DFT results

According to r²SCAN + spin-orbit coupling, hole transport in BaCu<sub>2</sub>SiTe<sub>4</sub> (I222) (remark: The undoped crystal's own electrons and holes change the coefficient by 10 μV/K or more up to 10¹⁹ per cm³ at 300 K, up to 10¹⁹ at 600 K and up to 10²⁰ at 900 K, and the second set's often at heavier doping and lower temperature too. Those values, of which some even have their sign reversed, hang on the gap, and on giving electrons and holes the same relaxation time. r2SCAN usually makes a gap too narrow. HSE06 gives these bands a gap of 0.59 eV) has a Seebeck coefficient at 900 K (doping 1e+18 per cm³) of -30 μV/K, a Seebeck coefficient at 900 K (doping 1e+19 per cm³) of 17 μV/K, a Seebeck coefficient at 900 K (doping 1e+20 per cm³) of 147 μV/K and a Seebeck coefficient at 900 K (doping 1e+21 per cm³) of 48 μV/K.